DFT results

## Ga2YZn2 in I4/mmm
r2SCAN results
cell volume V (10 atoms): 179.3 Å³
volume per atom: 17.93 Å³

## HfReSe3Te in Pm
rVV10 results
cell volume V: 288.7 Å³
number of atoms in the cell: 12
volume per atom: 24.06 Å³

## Co3CuNi4 in P4/mmm
MACE-MPA-0 (machine-learned potential) results
cell volume V: 88.67 Å³
number of formula units Z: 1

## TiMoPtNi in Pmmm
TM results
cell volume V (4 atoms): 55.76 Å³
volume per atom: 13.94 Å³

## Ca2Rh3Ru in R-3m
r2SCAN+rVV10 results
cell volume V (hexagonal axes): 315.9 Å³
number of atoms in the cell: 18
volume per atom: 17.55 Å³

## In2SbAs in P-4m2
PBE results
cell volume V: 132.0 Å³
number of formula units Z: 1

## O5Ta2 in I4/mmm
BLYP results
cell volume V (14 atoms): 273.6 Å³

## Be2SSe4Zn3 in R3m
r2SCAN results
cell volume V (hexagonal axes, Z = 3): 596.7 Å³

## LaNi2P2 in I4/mmm
r2SCAN results
cell volume V (10 atoms): 160.2 Å³

## CoO7Ta2 in C2/m
HSE06+D3 results
cell volume V (Z = 4): 495.2 Å³
volume per atom: 12.38 Å³

## AgCd in Fd-3m
PET-OMat-S (machine-learned potential) results
cell volume V: 312.1 Å³
number of atoms in the cell: 16
volume per atom: 19.51 Å³

## Ca3LaO6Rh in R-3c
r2SCAN results
cell volume V (hexagonal axes): 874.5 Å³
number of formula units Z: 6

## N4Ti3Zr in Cmmm
r2SCAN results
cell volume V: 162.7 Å³
number of formula units Z: 2

## Cs2Mg2S3 in C2/m
r2SCAN+rVV10 results
cell volume V: 875.8 Å³
number of atoms in the cell: 28

## Hf2V in P4/nmm
HSEsol results
cell volume V (6 atoms): 114.5 Å³
volume per atom: 19.08 Å³

## AlAsPY in R3m
PBEsol results
cell volume V (hexagonal axes): 632.1 Å³
number of formula units Z: 6
volume per atom: 26.34 Å³

## NiSc3 in P6322
PBE results
cell volume V: 181.5 Å³
number of atoms in the cell: 8
volume per atom: 22.69 Å³

## L21 InNi2Sc
r2SCAN results
cell volume V: 240.8 Å³
number of atoms in the cell: 16

## LaScAl2O6 in I-42m
PBEsol results
cell volume V: 202.0 Å³
number of atoms in the cell: 20

## FeSi-type AlPt
PBE results
cell volume V: 119.7 Å³
number of formula units Z: 4

## AlFe2Ti in P4/mmm
r2SCAN results
cell volume V: 52.44 Å³
number of formula units Z: 1

## C3PSi28 in I-43m
B3LYP results
cell volume V: 1171 Å³
number of atoms in the cell: 64
volume per atom: 18.29 Å³

## TlInSn2Bi2 in Pc
PET-OMat-S (machine-learned potential) results
cell volume V: 363.5 Å³
number of atoms in the cell: 12

## CLiN in Pnma
r2SCAN+rVV10 results
cell volume V (12 atoms): 186.5 Å³